We ran HSEsol on TlCu3S2 (space group P-3m1) and found that its unit-cell volume is 137.0 Å³, its number of atoms in the cell is 6 and its volume per atom is 22.83 Å³.